## melt-quenched amorphous Hf0.68Ta0.32O2.16
r2SCAN+rVV10 results
remark: a learned potential made the glass
minimum thermal conductivity at 300 K (Cahill-Pohl model): 0.88 W/(m K)
glass-limit thermal conductivity from Cahill's formula for T ≫ Θ_D: 0.97 W/(m K)
P-wave velocity V_P: 4.56 km s⁻¹
shear wave speed: 2.39 km s⁻¹

## amorphous Si80Na15Zn5 oxide
r2SCAN+rVV10 results
remark: a learned potential made the glass
minimum thermal conductivity at 300 K (Cahill-Pohl model): 0.98 W/(m K)
glass-limit thermal conductivity from Cahill's formula for T ≫ Θ_D: 1.1 W/(m K)
P-wave velocity V_P: 5.31 km s⁻¹
shear wave speed: 3.17 km s⁻¹

## amorphous Zn69W17Ga14 oxide
r2SCAN+rVV10 results
remark: a learned potential made the glass
minimum thermal conductivity at 300 K (Cahill-Pohl model): 0.81 W/(m K)
glass-limit thermal conductivity from Cahill's formula for T ≫ Θ_D: 0.88 W/(m K)
P-wave velocity V_P: 4.31 km s⁻¹
shear wave speed: 2.14 km s⁻¹